Within TM, monoclinic Al₄Ru₆SiGe (C2/m) is found to have a unit cell volume of 313.1 Å³ and a number of formula units Z of 2.
Hf2ZrTiO8 (P2/m) was studied in PBEsol, where its volume of the conventional unit cell equals 143.2 Å³ and its number of atoms in the cell equals 12.
Within r2SCAN+rVV10, hexagonal PbHgSr (P6₃mc) is found to have a cell volume V of 178.4 Å³ and a number of formula units Z of 2.
Within r2SCAN, HfRhGe (P-62m) is found to have a unit cell volume of 146.3 Å³ and a number of formula units Z of 3.
Within r2SCAN, tetragonal TiPbO₃ (remark: doubtful: it relaxed to a cell whose proportions differ from the given one's by over 8%) is found to have a unit cell volume of 65.23 Å³, a number of formula units Z of 1 and a volume per atom of 13.05 Å³.
rhombohedral Ag₃RhBa₄ (R3̄m) was studied in r2SCAN, where its unit cell volume (hexagonal axes) equals 759.2 Å³ and its number of formula units Z equals 3.
tetragonal ZrHf₂Sr₃O₉ (P4/mmm) was studied in SevenNet-l3i5 (machine-learned potential), where its unit cell volume (15 atoms) equals 215.9 Å³.
Within r2SCAN, tetragonal In₃AgLa (I4mm) is found to have a unit cell volume (Z = 2) of 256.0 Å³.
Within r2SCAN, cubic AlFeRuCr (F4̄3m) is found to have a conventional cell volume of 201.4 Å³ and a number of atoms in the cell of 16.
rhombohedral Al₅N₂P₂As (R3m) was studied in PBEsol, where its unit cell volume (hexagonal axes) equals 495.1 Å³ and its number of formula units Z equals 3.
Within PET-OMAD-S (machine-learned potential), trigonal Zn₂Au₂YSr (P3̄m1) is found to have a unit-cell volume of 133.2 Å³ and a number of atoms in the cell of 6.
cubic RuTaP (F4̄3m) was studied in SCAN+rVV10, where its unit-cell volume (Z = 4) equals 194.2 Å³.
Within r2SCAN, monoclinic Rb₃Cs₂F₆ (C2/m) is found to have a unit cell volume (22 atoms) of 581.7 Å³ and a volume per atom of 26.44 Å³.
Within PBEsol, BaIn2TeSe3 (C2) is found to have a unit cell volume of 445.6 Å³, a number of formula units Z of 2 and a volume per atom of 31.82 Å³.
Within PET-MAD-S 1.6+D3(BJ) (machine-learned potential), thiourea (CH₄N₂S) (Pnma) is found to have a unit cell volume of 334.7 Å³ and a number of formula units Z of 4.
Within r2SCAN, rhombohedral Zn₂Ca₂BaSi₂ (R3̄m) is found to have a unit cell volume (hexagonal axes, Z = 3) of 510.7 Å³.
Within WC, tetragonal Ni₂AgMo (I4/mmm) is found to have a volume of the unit cell (8 atoms) of 104.6 Å³.
BiGaSe2Te (P3m1) was studied in LDA, where its unit cell volume equals 383.9 Å³, its number of atoms in the cell equals 15 and its volume per atom equals 25.59 Å³.
rhombohedral Ag₃Rb₃Sb₂ (R3̄m) was studied in HSE06, where its unit cell volume (hexagonal axes) equals 840.0 Å³ and its number of atoms in the cell equals 24.
Within r2SCAN+rVV10, orthorhombic CdMg₂Te₃ (Cmc2₁) is found to have a cell volume V of 811.0 Å³ and a number of formula units Z of 4.
tetragonal LiNaTe (P4/nmm) was studied in HSE06, where its unit-cell volume equals 149.1 Å³ and its number of atoms in the cell equals 6.
Within HSE06, orthorhombic W₅Nb₃ (Cmmm) is found to have a unit cell volume (16 atoms) of 262.3 Å³ and a volume per atom of 16.40 Å³.
Within LDA, cubic GaCu₂Y (Fm3̄m) is found to have a conventional cell volume (16 atoms) of 246.4 Å³.
tetragonal Pb₂La₄Ca₂ON (I4/mmm) was studied in r2SCAN, where its unit cell volume equals 512.8 Å³ and its number of atoms in the cell equals 20.
Within PBEsol, hexagonal Ti₄GeSiC₂ (P6̄m2) is found to have a volume of the conventional unit cell of 102.3 Å³, a number of formula units Z of 1 and a volume per atom of 12.79 Å³.
orthorhombic Ag₃Ti (Imm2) was studied in PBE, where its unit-cell volume (8 atoms) equals 140.9 Å³ and its volume per atom equals 17.61 Å³.
orthorhombic MoO₃ (Cmcm) was studied in BEEF-vdW (remark: doubtful: it relaxed to a cell whose proportions differ from the given one's by over 8%), where its cell volume V (16 atoms) equals 226.0 Å³.
Within HSE06, tetragonal ZrO₂ (P4₂/nmc) is found to have a unit-cell volume (Z = 2) of 66.96 Å³.
Within rev-vdW-DF2, Sn3MoSe4Te4 (P3m1) is found to have a volume of the conventional unit cell (12 atoms) of 319.8 Å³ and a volume per atom of 26.65 Å³.
Within GFN1-xTB (tight binding), hexagonal B₆N₅Sb (P6̄2m) is found to have a unit-cell volume of 122.5 Å³ and a number of atoms in the cell of 12.
hexagonal SnCuYb (P6₃mc) was studied in r2SCAN, where its conventional cell volume equals 129.2 Å³ and its number of formula units Z equals 2.
Within r2SCAN, Ga2AlBP4 (R3m) is found to have a volume of the conventional unit cell (hexagonal axes, 24 atoms) of 436.7 Å³.